* Ag6Au2Al in C2/m, #12: r²SCAN mean Bader basin volume (Ag) 17.2 Å³, mean Bader basin volume (Au) 21.9 Å³, mean Bader basin volume (Al) 7.8 Å³
* La2InSi2 in Pbam, #55: r²SCAN mean Bader basin volume (La) 23.9 Å³, mean Bader basin volume (In) 31.7 Å³, mean Bader basin volume (Si) 24.3 Å³
* ZnFeRhO4 in Imma, #74: r²SCAN+U mean Bader basin volume (Zn) 10.9 Å³, mean Bader basin volume (Fe) 7.5 Å³, mean Bader basin volume (Rh) 11.7 Å³, mean Bader basin volume (O) 11.5 Å³
* Na3MnSn3Se8 in R-3m: r²SCAN+rVV10 mean Bader basin volume (Na) 9.7 Å³, mean Bader basin volume (Mn) 12.1 Å³, mean Bader basin volume (Sn) 17.7 Å³, mean Bader basin volume (Se) 34.6 Å³
* CsBaPTe4 in P2_1/m, #11: r²SCAN+rVV10 mean Bader basin volume (Cs) 40.5 Å³, mean Bader basin volume (Ba) 29.1 Å³, mean Bader basin volume (P) 19.6 Å³, mean Bader basin volume (Te) 47.4 Å³
* Cs2KAu3As2 in R-3m, #166: r²SCAN+rVV10 mean Bader basin volume (Cs) 36.0 Å³, mean Bader basin volume (K) 26.2 Å³, mean Bader basin volume (Au) 29.3 Å³, mean Bader basin volume (As) 33.2 Å³
* Ba3CuU2S9 in Cm, #8: r²SCAN+rVV10 mean Bader basin volume (Ba) 27.7 Å³, mean Bader basin volume (Cu) 10.5 Å³, mean Bader basin volume (U) 17.6 Å³, mean Bader basin volume (S) 27.9 Å³
* ScRh5Zn4 in P4/mmm, #123: r²SCAN mean Bader basin volume (Sc) 9.4 Å³, mean Bader basin volume (Rh) 17.3 Å³, mean Bader basin volume (Zn) 10.8 Å³
* C11H14Cl3NO3 in P2_1, #4: r²SCAN+rVV10 mean Bader basin volume (C) 9.5 Å³, mean Bader basin volume (H) 5.6 Å³, mean Bader basin volume (O) 17.5 Å³, mean Bader basin volume (N) 13.2 Å³, mean Bader basin volume (Cl) 29.2 Å³
* RuAg2Zn5 in I4/mmm, #139: r²SCAN mean Bader basin volume (Ru) 17.7 Å³, mean Bader basin volume (Ag) 17.2 Å³, mean Bader basin volume (Zn) 12.8 Å³
* perovskite SrRhO3 in Pnma, #62: r²SCAN mean Bader basin volume (Sr) 15.0 Å³, mean Bader basin volume (Rh) 10.8 Å³, mean Bader basin volume (O) 11.6 Å³
* Cs2PdF4 in P4/mmm, #123: r²SCAN mean Bader basin volume (Cs) 34.5 Å³, mean Bader basin volume (Pd) 19.8 Å³, mean Bader basin volume (F) 15.9 Å³
* SrPb2Br6 in C2/m, #12: r²SCAN+rVV10 mean Bader basin volume (Sr) 19.7 Å³, mean Bader basin volume (Pb) 25.2 Å³, mean Bader basin volume (Br) 39.1 Å³
* CaAuIn3 in I4mm: r²SCAN mean Bader basin volume (Ca) 16.0 Å³, mean Bader basin volume (Au) 30.6 Å³, mean Bader basin volume (In) 26.5 Å³
* Ag2GaBSe4 in I-4, #82: r²SCAN mean Bader basin volume (Ag) 22.4 Å³, mean Bader basin volume (Ga) 14.7 Å³, mean Bader basin volume (B) 6.9 Å³, mean Bader basin volume (Se) 27.3 Å³
* CoAlGe in Pnma, #62: r²SCAN mean Bader basin volume (Co) 16.0 Å³, mean Bader basin volume (Al) 6.8 Å³, mean Bader basin volume (Ge) 19.8 Å³
* Na2YbMoO4(PO4) in Ibca: r²SCAN mean Bader basin volume (Na) 9.8 Å³, mean Bader basin volume (Yb) 11.5 Å³, mean Bader basin volume (Mo) 11.2 Å³, mean Bader basin volume (P) 2.7 Å³, mean Bader basin volume (O) 17.1 Å³
* Cs2RbInCl6 in Pmmn, #59: r²SCAN+rVV10 mean Bader basin volume (Cs) 41.0 Å³, mean Bader basin volume (Rb) 26.4 Å³, mean Bader basin volume (In) 13.3 Å³, mean Bader basin volume (Cl) 34.7 Å³
* CaFe2I8 in C2/m, #12: r²SCAN+U+rVV10 mean Bader basin volume (Ca) 14.5 Å³, mean Bader basin volume (Fe) 14.1 Å³, mean Bader basin volume (I) 50.3 Å³
* C17H16BrNO3S in P-1, #2: r²SCAN+rVV10 mean Bader basin volume (C) 9.8 Å³, mean Bader basin volume (H) 6.6 Å³, mean Bader basin volume (O) 17.0 Å³, mean Bader basin volume (N) 11.3 Å³, mean Bader basin volume (S) 5.6 Å³, mean Bader basin volume (Br) 35.8 Å³
* BaRhSi2 in Cmcm, #63: r²SCAN mean Bader basin volume (Ba) 26.8 Å³, mean Bader basin volume (Rh) 21.4 Å³, mean Bader basin volume (Si) 19.2 Å³
* CsSc(SO4)2 in P-3m1, #164: r²SCAN mean Bader basin volume (Cs) 36.2 Å³, mean Bader basin volume (Sc) 8.3 Å³, mean Bader basin volume (S) 3.5 Å³, mean Bader basin volume (O) 17.0 Å³
* C3H5NO in P2_1/c, #14: r²SCAN+rVV10 mean Bader basin volume (C) 10.1 Å³, mean Bader basin volume (H) 5.1 Å³, mean Bader basin volume (O) 16.7 Å³, mean Bader basin volume (N) 17.6 Å³
* K2Li2SiO4 in P-1: r²SCAN mean Bader basin volume (K) 18.9 Å³, mean Bader basin volume (Li) 2.9 Å³, mean Bader basin volume (Si) 2.9 Å³, mean Bader basin volume (O) 17.9 Å³
* Ba8RhAgAu2 in P2/m, #10: r²SCAN mean Bader basin volume (Ba) 44.4 Å³, mean Bader basin volume (Rh) 48.5 Å³, mean Bader basin volume (Ag) 56.4 Å³, mean Bader basin volume (Au) 55.5 Å³
* Zr2PdH2 in I4/mmm, #139: r²SCAN mean Bader basin volume (Zr) 14.4 Å³, mean Bader basin volume (Pd) 23.2 Å³, mean Bader basin volume (H) 6.3 Å³
* Pd7Se2 in P2_1/c, #14: r²SCAN mean Bader basin volume (Pd) 16.0 Å³, mean Bader basin volume (Se) 15.2 Å³
* SrCo(CO3)2 in P-1: r²SCAN+U mean Bader basin volume (Sr) 16.9 Å³, mean Bader basin volume (Co) 9.2 Å³, mean Bader basin volume (C) 3.2 Å³, mean Bader basin volume (O) 13.9 Å³
* YVFe2 in P4/mmm: r²SCAN mean Bader basin volume (Y) 16.3 Å³, mean Bader basin volume (V) 11.6 Å³, mean Bader basin volume (Fe) 18.8 Å³
* BaPd2AuP in P4/nmm, #129: r²SCAN mean Bader basin volume (Ba) 23.5 Å³, mean Bader basin volume (Pd) 20.0 Å³, mean Bader basin volume (Au) 22.7 Å³, mean Bader basin volume (P) 17.1 Å³
* Ni3Cu2Si2 in R-3m: r²SCAN mean Bader basin volume (Ni) 11.1 Å³, mean Bader basin volume (Cu) 11.6 Å³, mean Bader basin volume (Si) 11.6 Å³
* AcO(NO3) in Pmmn: r²SCAN mean Bader basin volume (Ac) 21.5 Å³, mean Bader basin volume (N) 6.0 Å³, mean Bader basin volume (O) 13.9 Å³